DFT results

1. rhombohedral MoCa2BaO6 [R-3]: r2SCAN ⟨q_Bader⟩(Ba) 1.64 e, ⟨q_Bader⟩(Ca) 1.56 e, ⟨q_Bader⟩(Mo) 2.87 e, ⟨q_Bader⟩(O) -1.27 e